Simulation summary

pyrite-type MnSe2 [Pa-3] | RPBE | unit-cell volume: 271.0 Å³ | number of atoms in the cell: 12
BeZrN2 [I-42d] | r²SCAN | volume of the unit cell (16 atoms): 161.3 Å³
AlB2 [P6/mmm] | GGA-PBEsol | conventional cell volume: 25.37 Å³ | number of formula units Z: 1
InSb2Te4 [R-3m] | r²SCAN | volume of the unit cell (hexagonal axes, 21 atoms): 689.4 Å³
Co4Se3S5 [R3] | r²SCAN | unit cell volume (hexagonal axes): 522.5 Å³ | number of formula units Z: 3
CsAg(NO3)2 [C2/m] | r²SCAN | unit cell volume: 628.4 Å³ | number of atoms in the cell: 40
BAl2P3 [Immm] | HSE | volume of the conventional unit cell: 167.7 Å³ | number of formula units Z: 2
Hf2Mn3Ga [R-3m] | PET-OMat-S (machine-learned potential) | conventional cell volume (hexagonal axes, 18 atoms): 262.3 Å³
SrPd2Al [Pnma] | r²SCAN | cell volume (Z = 4): 324.6 Å³ | volume per atom: 20.29 Å³
AgBI4 [I-4] | r²SCANh | volume of the unit cell: 448.1 Å³ | number of formula units Z: 2 | volume per atom: 37.34 Å³
RbY2InS4 [P-6m2] | r²SCAN | unit cell volume: 212.4 Å³ | number of formula units Z: 1
Ca2CuZn [R3m] | r²SCAN+D3(BJ) | volume of the unit cell (hexagonal axes): 323.7 Å³ | number of atoms in the cell: 12 | volume per atom: 26.97 Å³
beryl (Be3Al2Si6O18) | RPBE | volume of the conventional unit cell (58 atoms): 709.3 Å³ | volume per atom: 12.23 Å³
Ba2TaSnO6 [P4/mmm] | HSE | unit cell volume: 144.9 Å³ | number of atoms in the cell: 10
WAl [Cmmm] | GGA-PBEsol | unit cell volume (4 atoms): 60.35 Å³ | volume per atom: 15.09 Å³
LiCuZrS3 [Cmcm] | r²SCAN+rVV10 | unit cell volume (Z = 4): 430.8 Å³
Ba3Co(CN)3 [R-3c] | r²SCAN | cell volume V (hexagonal axes): 1244 Å³ | number of atoms in the cell: 60
cubic Cs2AgBiBr6 | PBE+D3(BJ) | unit-cell volume: 1468 Å³ | number of formula units Z: 4
AgCuI2 [P-4m2] | r²SCAN+D4 | cell volume (Z = 1): 122.6 Å³ | volume per atom: 30.66 Å³
Fe2TiO4 [Imma] | PBE0 | conventional cell volume: 310.0 Å³ | number of atoms in the cell: 28 | volume per atom: 11.07 Å³
NiSn [C2/m] | r²SCAN | volume of the conventional unit cell: 261.9 Å³ | number of atoms in the cell: 16
ZrCrCN [P3m1] | MACE-MPA-0 (machine-learned potential) | cell volume: 42.29 Å³ | number of formula units Z: 1
ZrTi2Ta2N5 [R3m] | r²SCAN | unit cell volume (hexagonal axes): 314.9 Å³ | number of formula units Z: 3
CoAuSi2 [Pmn21] | GGA-PBE | volume of the unit cell: 114.4 Å³ | number of formula units Z: 2
Pd3Cu [Pmmm] | EAM (force field) | volume of the unit cell: 56.52 Å³ | number of formula units Z: 1 | volume per atom: 14.13 Å³
Sr3Ag2Te2 [R-3m] | GGA-PBE | unit-cell volume (hexagonal axes, 21 atoms): 705.2 Å³
NbSi4C5 [I-4m2] | r²SCAN | volume of the unit cell: 222.4 Å³ | number of formula units Z: 2
SiCl4 [I-43m] | HSE06+D3 (remark: doubtful: two programs disagree under rev-vdW-DF2) | cell volume V: 366.4 Å³ | number of atoms in the cell: 10 | volume per atom: 36.64 Å³
NiMn2F6 [P-31m] | r²SCAN+U | unit-cell volume (9 atoms): 108.6 Å³
IrNiSi2 [Pmm2] | BLYP | conventional cell volume: 54.42 Å³ | number of atoms in the cell: 4
HfZrS4 [C2/m] | PBE+D3(BJ) | cell volume: 259.8 Å³ | number of formula units Z: 2
SrInAs [P3m1] | SevenNet-0+D3(BJ) (machine-learned potential) | unit-cell volume: 87.07 Å³ | number of atoms in the cell: 3 | volume per atom: 29.02 Å³